Crystal; Space group; Method; Remark; Result
amorphous hafnium zirconium aluminum oxynitride (Hf0.5Zr0.34Al0.16O1.326N0.396); -; r2SCAN+rVV10; a learned potential made the glass; "harmonic c_V at 100 K 0.132 J g⁻¹ K⁻¹; harmonic c_V at 150 K 0.202 J g⁻¹ K⁻¹; harmonic c_V at 200 K 0.258 J g⁻¹ K⁻¹; harmonic c_V at 250 K 0.301 J g⁻¹ K⁻¹; harmonic c_V at 300 K 0.333 J g⁻¹ K⁻¹; harmonic c_V at 400 K 0.374 J g⁻¹ K⁻¹"
orthorhombic Cr2Te2ICl; Pmm2; r2SCAN+rVV10; -; "orbital-resolved DOS at E_F for Cr 3d (eV⁻¹ per Cr atom) 0.31; orbital-resolved DOS at E_F for Te 5s (eV⁻¹ per Te atom) 0.035; orbital-resolved DOS at E_F for Te 5p (eV⁻¹ per Te atom) 0.12; orbital-resolved DOS at E_F for I 5p (eV⁻¹ per I atom) 0.064; orbital-resolved DOS at E_F for Cl 3p (eV⁻¹ per Cl atom) 0.038"
orthorhombic La3Ni2Sn2; Immm; r2SCAN; -; N(E_F) with SOC 0.75 per eV per atom
monoclinic FrTiI3; C2/m; r2SCAN+U+rVV10; -; θ_CW -64 K